When CrSmO₃ (Pnma) is calculated with vdW-DF3-opt2, the volume of the conventional unit cell (Z = 4) is 224.2 Å³ and the volume per atom is 11.21 Å³.